Computed values

monoclinic Zn₂As₃Br in Cc was studied in HSE06 hybrid DFT, where its calculated E_g (direct) equals 2.41 eV, its volumetric mass density equals 4.77 g/cm^3 and its E_hull (compound itself excluded from the hull) equals 93 meV per atom.
tetragonal Ra₂TeF₂ in P4/mmm was studied in r2SCANh, where its calculated E_g (direct) equals 2.79 eV, its volumetric mass density equals 6.99 g/cm^3 and its E_hull (compound itself excluded from the hull) equals 38 meV per atom.
Within HSE06 hybrid DFT, hexagonal lithium technetium nitride (LiTcN₂) in P6₃/mmc is found to have a calculated E_g (direct) of 2.71 eV.
rhombohedral magnesium indium selenide in R-3m was studied in rev-vdW-DF2, where its calculated E_g (direct) equals 0.27 eV.